{"compound": "Au2La5Rh", "space_group": "#55", "method": "r2SCAN", "cell volume V (Z = 2) [Å³]": 478.4}
{"compound": "IrLaScSr2", "space_group": "#123", "method": "AM05", "cell volume V (Z = 1) [Å³]": 184.6, "volume per atom [Å³]": 36.92}
{"compound": "ordered K0.5Na0.5NbO3", "space_group": "#160", "method": "mBEEF", "cell volume V (hexagonal axes) [Å³]": 387.6, "number of atoms in the cell": 30}
{"compound": "V3O", "space_group": "P42/mnm", "method": "r2SCAN", "cell volume V (Z = 4) [Å³]": 184.8, "volume per atom [Å³]": 11.55}